amorphous In₀.₉₂Sn₀.₀₈Ox / r2SCAN+rVV10 (remark: a learned potential made the glass) / dens. 6.91 g/cm3
C3H8BrNPd (P21/c) / r2SCAN+rVV10 / hole effective mass along the c axis 9.6 m_e / mh* (⊥ bc plane) 24 m_e / mh* along b 31 m_e
Sc₄Bi₃Se (P6̄m2) / r2SCAN+rVV10 / G 41 GPa / Young modulus 102 GPa
Sc₂SbSe (R3̄m) / hybrid DFT (HSE06) (remark: doubtful: it includes the strain energy of another functional's geometry) / formation energy -1.43 eV atom⁻¹
orthorhombic MgGeN₂(010) on top of monoclinic ScAl₃N₄(010) [wurtzite (11-20)] / r2SCAN+rVV10 with HSE06 band edges / valence band offset of MgGeN₂ with respect to ScAl₃N₄ 0.04 eV / conduction band offset of MgGeN₂ with respect to ScAl₃N₄ -0.83 eV
Rb2PbIn2O6 (C2/m) / DFT (r2SCAN) / ⟨q_Bader⟩(Rb) 0.86 e / ⟨q_Bader⟩(Pb) 2.03 e / ⟨q_Bader⟩(In) 1.90 e / ⟨q_Bader⟩(O) -1.26 e
KTlPdBr₆ (C2) / r2SCAN+rVV10 / hole mass 2° off [101̄] 2.3 m_e
cyanospinel K₂Cd(CN)₄ / DFT (LDA) / G_iso 2.74 GPa / isotropic Young's modulus 7.86 GPa / Poisson's ratio of a randomly oriented polycrystal 0.438 / elastic stiffness constant C11 26.7 GPa / elastic stiffness constant C12 18.1 GPa / elastic stiffness constant C13 18.1 GPa